First-principles data

GeLi$_2$S$_4$Zn (space group #42) was studied in TPSSh (remark: doubtful: it includes the strain energy of another functional's geometry), where its relative energy E$_{rel}$ (reference: I$\bar{4}$ ordering) equals 22.78 meV atom⁻¹.